DFT results

formula	space group	functional	net moment [μB per formula unit]
O6TiZr2	C2/c, No. 15	DFT (r2SCAN)	0.00